Computed values

| Formula | Space group | Theory | Result |
|---|---|---|---|
| Cs2TiSe3 | Cmcm | HSE06 | cell volume 853.4 Å³; number of formula units Z 4 |
| brucite magnesium hydroxide | P-3m1 | r2SCAN | conventional cell volume (Z = 1) 40.05 Å³ |
| LaSi2TaO8 | I-4m2 | PBE | unit cell volume (24 atoms) 289.6 Å³; volume per atom 12.07 Å³ |
| Pb3ZrTi2O9 | Pm | PBE | unit cell volume 215.6 Å³; number of atoms in the cell 15 |
| CsB2C4 | P-62m | r2SCAN | unit cell volume 109.5 Å³; number of atoms in the cell 7; volume per atom 15.64 Å³ |
| CsKIn3 | I4/mmm | PET-OMat-S (machine-learned potential) | unit cell volume 816.0 Å³; number of formula units Z 4; volume per atom 40.80 Å³ |
| Be4IrGa | F-43m | LDA | cell volume V 223.0 Å³; number of atoms in the cell 24 |
| FeTiBr4 | P2/m | r2SCAN+U | unit cell volume 167.8 Å³; number of formula units Z 1 |
| TiIr2Ga | I4/mmm | PET-OMat-S (machine-learned potential) | unit cell volume 117.0 Å³; number of atoms in the cell 8; volume per atom 14.62 Å³ |
| Ag2SiSeTe2 | Cmc2_1 | PBEsol | unit-cell volume 658.2 Å³; number of atoms in the cell 24 |
| SnPb3S3Se | Cm | AM05 | conventional cell volume 415.1 Å³; number of formula units Z 2 |
| Cs2Ca2AsBi | P4mm | mBEEF | cell volume V (Z = 1) 254.0 Å³ |
| Gd2Rh3Ga9 | Cmcm | PBE+U | cell volume (56 atoms) 958.7 Å³; volume per atom 17.12 Å³ |
| NiPt | P-6m2 | MEAM (force field) | unit-cell volume (2 atoms) 26.45 Å³ |
| Ag2Co3F8 | R-3m | rev-vdW-DF2 | cell volume (hexagonal axes) 552.0 Å³; number of atoms in the cell 39; volume per atom 14.15 Å³ |
| Tl3OI | P6_3/mmc | r2SCAN+rVV10 | unit-cell volume 285.2 Å³; number of atoms in the cell 10 |
| Zn2SnGeO6 | R3 | PBEsol | conventional cell volume (hexagonal axes) 312.3 Å³; number of atoms in the cell 30 |
| NbTaGe2 | P4/mmm | PET-MAD-S 1.6 (machine-learned potential) | unit-cell volume 71.25 Å³; number of formula units Z 1 |
| Ta2W2Mo | I4mm | r2SCAN | cell volume V 165.5 Å³; number of formula units Z 2 |
| lanthanum phosphide | Pm-3m | SCAN | unit cell volume (Z = 1) 48.49 Å³; volume per atom 24.24 Å³ |
| CaTaN2 | R-3m | r2SCAN | unit cell volume (hexagonal axes) 144.2 Å³; number of atoms in the cell 12; volume per atom 12.01 Å³ |
| Ba2LaNbO6 | R-3 | revTPSS | volume of the unit cell (hexagonal axes, Z = 3) 490.4 Å³; volume per atom 16.35 Å³ |
| tetragonal TiIr | - | vdW-DF3-opt1 | volume of the conventional unit cell (2 atoms) 29.44 Å³; volume per atom 14.72 Å³ |
| HfRhCuSi2 | I-4m2 | rev-vdW-DF2 | cell volume (Z = 2) 147.5 Å³ |